DFT results

| compound | theory | remark | result |
|---|---|---|---|
| Ag0.5K0.5NbO3–Pb0.5Sr0.5TiO3 heterointerface, coherently strained to (001)-oriented SrTiO3 | a dielectric-dependent hybrid+SOC | this method failed a lab check: barrier for electrons | Ec(Sr0.5Pb0.5TiO3) - Ec(K0.5Ag0.5NbO3) 0.525 eV |
| AlP–Ga0.9375In0.0625P heterointerface, coherently strained to (001)-oriented GaP | HSE06+SOC | - | Ec(In0.0625Ga0.9375P) - Ec(AlP) 0.586 eV; Ev(AlP) - Ev(In0.0625Ga0.9375P) -0.630 eV; computed Eg(AlP) 2.204 eV; computed Eg(In0.0625Ga0.9375P) 2.161 eV |